Computed values

With hybrid DFT (HSE06), we obtain for Zn7Al2(Br2)2(OH)14Cl2F4 (P-1) a calculated minimum direct band gap of 3.01 eV and a bandgap calculated with spin–orbit coupling (SOC) of 2.95 eV.
Calculations on a (11-20)-oriented Sr₂FeAuO₆ surface (R-3) (5.6 Å thick film) with HSEsol (remark: not the ground state) yield a magnetic moment of 0.3 μ_B/atom.
Calculations on Tutton salt Rb₂Mn(SO₄)₂·6H₂O with r2SCAN+U yield an elastic stiffness C46 of -0.1 GPa.
Calculations on Ta₂TiSi₂C₅ (P3m1) ((11-20) in-plane biaxial strain of -1.5%) with hybrid DFT (HSE06) yield a cell volume per atom of 12 Å³ per atom.
With r2SCAN+rVV10, we obtain for the 237Np Mössbauer spectrum of TlNiNpSe3 (P21/m) a chemical isomer shift of neptunium with respect to NpAl₂ of 11 mm/s.
Calculations on interstitial Au in zinc-blende GaAs (F-43m) (in the growth that favours it most) with r2SCAN with HSE06 band edges yield a formation energy (charge +3, Fermi level at VBM) of 2.67 eV, a formation energy (charge +2, Fermi level at VBM) of 2.25 eV, a formation energy (charge +1, Fermi level at VBM) of 1.87 eV and a formation energy (charge 0, Fermi level at VBM) of 3.21 eV.
Calculations on W₃O₇(PO₄) (P2₁2₁2₁) with DFT (r2SCAN) yield a density of states at the Fermi level with spin-orbit coupling of 0.12 per eV per atom and an E_coh (SOC) of 6.16 eV/atom.
With r2SCAN+rVV10 with HSE06 band edges, we obtain for R-3c Cr2O3(0001) on P63/mmc MnTe(0001) a valence-band edge of the film above that of the substrate of -1.01 eV and a conduction-band edge of the film above that of the substrate of 2.47 eV.
With hybrid DFT (HSE06), we obtain for CsSnBr₃ (R-3c) a D_calc of 4.093 g cm⁻³, an average distance from each atom to its closest neighbor of 3.111 angstrom, a lattice parameter a of 8.307 angstrom, a length of lattice vector c of 20.01 angstrom and a mean bond length between the Sn site and its 6 nearest neighbours of 2.946 angstrom.
With DFT (PBEsol), we obtain for MgGaAlSe₂Te₂ (C2) an orientationally averaged effective hole mass (harmonic average) of 0.328 m₀, a shear modulus (VRH average) of 17.16 GPa, an E_VRH of 43.83 GPa, a Hill-averaged Poisson ratio of 0.277 and a polycrystalline longitudinal sound velocity of 3.522 km/s.
With r2SCAN+rVV10, we obtain for MnGa₂TeSe₃ (P1) a centre of gravity of the occupied Te 5s states with respect to the top of the valence band of -10.65 eV, a 5p orbital population per Te atom (occupied states) of 4.4, a centre of gravity of the occupied Te 5p states with respect to the top of the valence band of -2.07 eV, a 4p orbital population per Se atom (occupied states) of 4.6 and a centre of gravity of the occupied Se 4p states with respect to the top of the valence band of -2.64 eV.
With r2SCAN+rVV10 shifted to the HSE06 gap, we obtain for Cs₃Sc₃SnS₈ (R-3m) a refractive index in the long-wavelength limit of 2.32, an ε_inf of 5.38, a refractive index at 589 nm of 2.44, a long-wavelength Δn of 0.173, a Δn at 589 nm of 0.194 and a photon energy at which the direct absorption coefficient reaches 1 μm⁻¹ of 1.50 eV.